CdMgGe2As4 (No. 82) | r2SCAN | elongation of the equilibrium shape 1 | flatness of the equilibrium shape 1.04 | share of the equilibrium shape on its main form of face 39 % | mean surface energy of the equilibrium shape 0.66 J/m² | formation energy of a 5 nm particle -0.126 eV per atom | sphericity of the equilibrium shape 0.95